Y2CuAu (#225) by rSCAN -> E_form -0.58 eV per atom